Simulation summary

## IrRu3O8 (Immm, #71)
r2SCAN meta-GGA results
interband ε_2 at 0.5 eV: 32
interband ε_2 at 0.75 eV: 28
interband ε_2 at 1 eV: 20
interband ε_2 at 1.25 eV: 19
interband ε_2 at 1.5 eV: 15
interband ε_2 at 2 eV: 7.0

## Nb2V3Ni (R-3m)
r2SCAN meta-GGA results
interband ε_2 at 3 eV: 18
interband ε_2 at 5 eV: 13

## TaNbVMo (Imm2)
r2SCAN meta-GGA results
interband ε_2 at 3 eV: 21
interband ε_2 at 5 eV: 16

## SrMgNi8Sn4 (I422)
r2SCAN meta-GGA results
interband ε_2 at 3 eV: 10
interband ε_2 at 5 eV: 8.8

## Hf4O (Cmce)
r2SCAN meta-GGA results
interband ε_2 at 3 eV: 14
interband ε_2 at 5 eV: 7.0

## Pt3Nb12Ta (Pmmm, #47)
r2SCAN meta-GGA results
interband ε_2 at 0.5 eV: 126
interband ε_2 at 0.75 eV: 84
interband ε_2 at 1 eV: 65
interband ε_2 at 1.25 eV: 59
interband ε_2 at 1.5 eV: 45
interband ε_2 at 2 eV: 35

## Zn2Rh3V (Cmmm, #65)
r2SCAN meta-GGA results
interband ε_2 at 0.5 eV: 54
interband ε_2 at 0.75 eV: 37
interband ε_2 at 1 eV: 34
interband ε_2 at 1.25 eV: 27
interband ε_2 at 1.5 eV: 28
interband ε_2 at 2 eV: 33

## 1T-NbS2 (P-3m1, #164)
r2SCAN+rVV10 results
interband ε_2 at 3 eV: 3.0
interband ε_2 at 5 eV: 11

## RhRu2Ni2 (C2/m, #12)
r2SCAN meta-GGA results
interband ε_2 at 0.5 eV: 147
interband ε_2 at 0.75 eV: 123
interband ε_2 at 1 eV: 100
interband ε_2 at 1.25 eV: 85
interband ε_2 at 1.5 eV: 73
interband ε_2 at 2 eV: 41

## Al9Mg2Sr (R-3m, #166)
r2SCAN meta-GGA results
interband ε_2 at 3 eV: 12
interband ε_2 at 5 eV: 2.4

## Zn4CuPd3Sr2 (P-4m2, #115)
r2SCAN meta-GGA results
interband ε_2 at 0.5 eV: 56
interband ε_2 at 0.75 eV: 61
interband ε_2 at 1 eV: 44
interband ε_2 at 1.25 eV: 24
interband ε_2 at 1.5 eV: 23
interband ε_2 at 2 eV: 11

## GaRhY (Pnma, #62)
r2SCAN meta-GGA results
interband ε_2 at 3 eV: 12
interband ε_2 at 5 eV: 7.0

## Ba2Zn4InAl3 (P-4m2)
r2SCAN meta-GGA results
interband ε_2 at 3 eV: 14
interband ε_2 at 5 eV: 4.5

## AuPd2Sc (Pmmn, #59)
r2SCAN meta-GGA results
interband ε_2 at 0.5 eV: 54
interband ε_2 at 0.75 eV: 31
interband ε_2 at 1 eV: 22
interband ε_2 at 1.25 eV: 16
interband ε_2 at 1.5 eV: 16
interband ε_2 at 2 eV: 16

## BiHg3Li4 (I4/mmm, #139)
r2SCAN meta-GGA results
interband ε_2 at 0.5 eV: 26
interband ε_2 at 0.75 eV: 30
interband ε_2 at 1 eV: 28
interband ε_2 at 1.25 eV: 44
interband ε_2 at 1.5 eV: 68
interband ε_2 at 2 eV: 23

## ZnCoMgLa2 (P4/mmm, #123)
r2SCAN meta-GGA results
interband ε_2 at 3 eV: 11
interband ε_2 at 5 eV: 5.4